First-principles data

K3LaF7 (Cm); HSE06; computed Eg (one spin channel): 8.64 eV
non-crystalline As0.19Sb0.23Se0.58; r²SCAN with HSE06's shift (remark: a learned potential made the glass); index of refraction at 1550 nm: 3.089
C12H12Br2CdN2 (C2/c, No. 15); r²SCAN+rVV10; c-axis electron effective mass: 3.7 m0; me* (⊥ bc): 26 m0
EuMg2OsH8 (P-3m1); r²SCAN+U; mean-field critical temperature: 3.5 K; θCW: 3.5 K; total magnon bandwidth W_mag: 0.46 meV; exchange stiffness constant: 0.02 pJ/m